DFT results

triclinic CaGe2O5; derived from HSE06, and from the Bethe-Salpeter equation (on r²SCAN's bands, from G0W0's gap), with any spin-orbit correction; first bright exciton energy with spin-orbit correction: 5.54 eV